Computed values

compound & space group & functional & BTE-calculated a-axis lattice thermal conductivity κL at T = 300 K at the HSE06 level [W/m·K] & κL along b at 300 K (BTE, HSE06) [W/m·K] & HSE06 κph(300 K) along the crystallographic c axis from the Peierls–Boltzmann equation [W/m·K] & phonon mean free path at 50% cumulative lattice thermal conductivity at 300 K (BTE, HSE06) [nm] & direction-averaged LTC in the isotopically pure limit at 300 K (phonon BTE at the HSE06 level) [W/m·K] & 4-phonon scattering normalised by total scattering for heat-transporting modes at 300 K (phonon Boltzmann equation, HSE06 hybrid DFT) [%] \\
\hline
Zn2BeO3 & Imm2 & HSE06 hybrid DFT & 23.38 & 23.08 & 20.31 & 74.4 & 24.15 & 5.2 \\
Te2O5 & C2/c, No. 15 & HSE06 hybrid DFT & 5.17 & 2.97 & 7.58 & 35.4 & 5.57 & 6.7 \\
CaMgGeO4 & Pnma & HSE06 hybrid DFT & 4.53 & 6.52 & 6.98 & 37.3 & 6.10 & 3.4 \\